First-principles data

Compound, Symmetry, Theory, Formation energy [eV per atom]
Ag3SBr, Cmcm, DFT (r2SCAN), -0.23